r2SCAN meta-GGA run on Zr₄GaGe₇ in Pmm2 finished: G = 83 GPa, E = 201 GPa